First-principles data

Formula; Space group; observed; Method; Result
orthorhombic BO₄ScSr; Pnma; -; r²SCAN; E_g (r2SCAN, no SOC) 4.61 eV
BaMg2N2; P-3m1; -; PET-OMAD-S (machine-learned potential); softest optical mode frequency at q = 0 (negative if unstable) 91.93 cm^-1
rhombohedral AsBrCaMg; R3̄m; -; r²SCAN+rVV10; "shear modulus 17.9 GPa; E 44.6 GPa; Poisson ratio (ν) 0.25; density ρ 3.42 g/cc; K 26.3 GPa; universal anisotropy factor A_U 1.1"
Bi2GeTe4; R-3m; density = 7.54 g/cm³ (hexagonal); vdW-DF-cx; "density ρ 7.50 g/cc; formation energy with respect to competing phases 4 meV atom⁻¹"